First-principles data

RhPt2Ge3 (R-3c) by DFT-r2SCAN -> absorptive part of the interband relative permittivity at 0.5 eV 24, absorptive part of the interband relative permittivity at 0.75 eV 14, absorptive part of the interband relative permittivity at 1 eV 12, absorptive part of the interband relative permittivity at 1.25 eV 16, absorptive part of the interband relative permittivity at 1.5 eV 24, absorptive part of the interband relative permittivity at 2 eV 13
Zn<sub>2</sub>Pt<sub>2</sub>ScLa (P-3m1, No. 164) by DFT-r2SCAN -> absorptive part of the interband relative permittivity at 3 eV 14, absorptive part of the interband relative permittivity at 5 eV 6.0
AlIrRhY<sub>2</sub> (Imm2, No. 44) by DFT-r2SCAN -> absorptive part of the interband relative permittivity at 3 eV 16, absorptive part of the interband relative permittivity at 5 eV 7.1
Mo<sub>2</sub>SrGe<sub>2</sub>C (P4/mmm, No. 123) by DFT-r2SCAN -> absorptive part of the interband relative permittivity at 3 eV 16, absorptive part of the interband relative permittivity at 5 eV 8.3
SnInPd (F-43m, No. 216) by DFT-r2SCAN -> absorptive part of the interband relative permittivity at 3 eV 7.5, absorptive part of the interband relative permittivity at 5 eV 4.9
Sc2ZnSb (Amm2) by DFT-r2SCAN -> absorptive part of the interband relative permittivity at 0.5 eV 57, absorptive part of the interband relative permittivity at 0.75 eV 27, absorptive part of the interband relative permittivity at 1 eV 14, absorptive part of the interband relative permittivity at 1.25 eV 11, absorptive part of the interband relative permittivity at 1.5 eV 11, absorptive part of the interband relative permittivity at 2 eV 12
GaTa<sub>4</sub>SiC<sub>2</sub> (P-6m2, No. 187) by DFT-r2SCAN -> absorptive part of the interband relative permittivity at 3 eV 15, absorptive part of the interband relative permittivity at 5 eV 10
Mn<sub>2</sub>Si (I4/mmm, No. 139) by DFT-r2SCAN -> absorptive part of the interband relative permittivity at 0.5 eV 44, absorptive part of the interband relative permittivity at 0.75 eV 48, absorptive part of the interband relative permittivity at 1 eV 35, absorptive part of the interband relative permittivity at 1.25 eV 35, absorptive part of the interband relative permittivity at 1.5 eV 27, absorptive part of the interband relative permittivity at 2 eV 23
Ti2Rh5Pt (Pbam) by DFT-r2SCAN -> absorptive part of the interband relative permittivity at 0.5 eV 30, absorptive part of the interband relative permittivity at 0.75 eV 30, absorptive part of the interband relative permittivity at 1 eV 45, absorptive part of the interband relative permittivity at 1.25 eV 40, absorptive part of the interband relative permittivity at 1.5 eV 41, absorptive part of the interband relative permittivity at 2 eV 44
Fe2GaSi (Pm-3m) by DFT-r2SCAN -> absorptive part of the interband relative permittivity at 0.5 eV 13, absorptive part of the interband relative permittivity at 0.75 eV 7.6, absorptive part of the interband relative permittivity at 1 eV 5.6, absorptive part of the interband relative permittivity at 1.25 eV 6.7, absorptive part of the interband relative permittivity at 1.5 eV 12, absorptive part of the interband relative permittivity at 2 eV 22
Al<sub>4</sub>Au<sub>8</sub>Sr (I4/mmm, No. 139) by DFT-r2SCAN -> absorptive part of the interband relative permittivity at 3 eV 8.0, absorptive part of the interband relative permittivity at 5 eV 5.5
Pd<sub>9</sub>Y<sub>2</sub>La (P4/mmm, No. 123) by DFT-r2SCAN -> absorptive part of the interband relative permittivity at 3 eV 21, absorptive part of the interband relative permittivity at 5 eV 11